{"formula": "MgNi2As2", "sg": "I4/mmm", "xc": "r2SCAN meta-GGA", "conventional cell volume [Å³]": 153.7, "number of atoms in the cell": 10}
{"formula": "Ba2SbBr", "sg": "R-3m", "xc": "SevenNet-l3i5 (machine-learned potential)", "conventional cell volume (hexagonal axes) [Å³]": 495.3, "number of formula units Z": 3, "volume per atom [Å³]": 41.27}
{"formula": "In2GaP2As", "sg": "Imm2", "xc": "r2SCAN meta-GGA", "conventional cell volume [Å³]": 296.2, "number of formula units Z": 2, "volume per atom [Å³]": 24.68}
{"formula": "Hg3ZnS4", "sg": "I-42m", "xc": "optB88-vdW", "conventional cell volume [Å³]": 399.2, "number of formula units Z": 2}
{"formula": "Ag3Sn", "sg": "Cmcm", "xc": "DFT (PBEsol)", "conventional cell volume [Å³]": 296.7, "number of formula units Z": 4}
{"formula": "WIr2Zn", "sg": "Pmmm", "xc": "r2SCAN meta-GGA", "conventional cell volume [Å³]": 57.52, "number of atoms in the cell": 4}
{"formula": "NbGa3", "sg": "I4/mmm", "xc": "DFT (PBE)", "conventional cell volume [Å³]": 128.9, "number of formula units Z": 2}
{"formula": "Y2HfN3", "sg": "P-3m1", "xc": "rev-vdW-DF2", "conventional cell volume [Å³]": 80.06, "number of atoms in the cell": 6}
{"formula": "Hf4SiC2P", "sg": "P-6m2", "xc": "BEEF-vdW", "conventional cell volume (8 atoms) [Å³]": 123.2}
{"formula": "Bi2TeSe2", "sg": "C2/m", "xc": "rev-vdW-DF2", "conventional cell volume [Å³]": 619.7, "number of formula units Z": 4}
{"formula": "SiGe", "sg": "P63/mmc", "xc": "DFT-LDA", "conventional cell volume [Å³]": 68.98, "number of formula units Z": 2}
{"formula": "Na2RuClBr5", "sg": "I4mm", "xc": "r2SCAN meta-GGA", "conventional cell volume (18 atoms) [Å³]": 563.0}
{"formula": "hexagonal Pd2Ge", "xc": "PET-OMat (a learned potential that was trained on PBE), at its own relaxed structure and not DFT's", "conventional cell volume (9 atoms) [Å³]": 138.6, "volume per atom [Å³]": 15.40}
{"formula": "Y2FeCo3B4", "sg": "C222", "xc": "PET-OMAD-S (machine-learned potential)", "conventional cell volume [Å³]": 230.3, "number of atoms in the cell": 20}
{"formula": "HgAu2SnTe2Se2", "sg": "C2", "xc": "HSEsol", "conventional cell volume (Z = 2) [Å³]": 467.7}
{"formula": "ilmenite-type LiAsO3", "sg": "R-3", "xc": "TM", "conventional cell volume (hexagonal axes, Z = 6) [Å³]": 284.5, "volume per atom [Å³]": 9.484}
{"formula": "K2Hf9N12", "sg": "C2/m", "xc": "r2SCAN meta-GGA", "conventional cell volume (Z = 2) [Å³]": 642.6, "volume per atom [Å³]": 13.97}
{"formula": "Au4GeSb3", "sg": "Pm-3m", "xc": "DFT (PBEsol)", "conventional cell volume (Z = 1) [Å³]": 174.7}
{"formula": "Hf4Mn2Ir4NiPtAl4", "sg": "I-42m", "xc": "DFT (PBEsol)", "conventional cell volume (32 atoms) [Å³]": 474.2}
{"formula": "HfNb2Mo8", "sg": "C2/m", "xc": "r2SCAN meta-GGA", "conventional cell volume [Å³]": 361.2, "number of formula units Z": 2}
{"formula": "LiLu3O4", "sg": "Pm-3m", "xc": "r2SCAN meta-GGA", "conventional cell volume [Å³]": 95.36, "number of formula units Z": 1}
{"formula": "NbTa2Mo3", "sg": "Amm2", "xc": "PET-OMAD-S (machine-learned potential)", "conventional cell volume [Å³]": 196.3, "number of formula units Z": 2}
{"formula": "PbSrHfSnO6", "sg": "Pmmm", "xc": "MACE-MPA-0 (machine-learned potential)", "conventional cell volume [Å³]": 140.7, "number of formula units Z": 1}
{"formula": "MgBe2S3", "sg": "Cmc21", "xc": "r²SCAN+rVV10", "conventional cell volume (Z = 4) [Å³]": 400.8}
{"formula": "TiTa3O6", "sg": "R-3", "xc": "r²SCAN+U", "conventional cell volume (hexagonal axes) [Å³]": 781.8, "number of formula units Z": 6}
{"formula": "Au5ScS4", "sg": "P-1", "xc": "DFT (PBEsol)", "conventional cell volume [Å³]": 203.6, "number of formula units Z": 1, "volume per atom [Å³]": 20.36}
{"formula": "CuTiO2", "sg": "P-1", "xc": "r²SCAN+U", "conventional cell volume (48 atoms) [Å³]": 573.6}
{"formula": "Sc7Ru2Te2", "sg": "Imm2", "xc": "HSE06 hybrid DFT", "conventional cell volume [Å³]": 482.9, "number of formula units Z": 2, "volume per atom [Å³]": 21.95}
{"formula": "alpha-Zn3P2", "sg": "P42/nmc", "xc": "DFT (PBEsol)", "conventional cell volume (40 atoms) [Å³]": 714.5}
{"formula": "CuAl2O4 spinel", "xc": "rev-vdW-DF2", "conventional cell volume (Z = 8) [Å³]": 536.5}
{"formula": "GeSiN2O", "sg": "P21", "xc": "PET-OMat-S (machine-learned potential)", "conventional cell volume (Z = 2) [Å³]": 131.7}
{"formula": "RbAcTiO4", "sg": "P4/nmm", "xc": "r2SCAN meta-GGA", "conventional cell volume [Å³]": 215.6, "number of atoms in the cell": 14}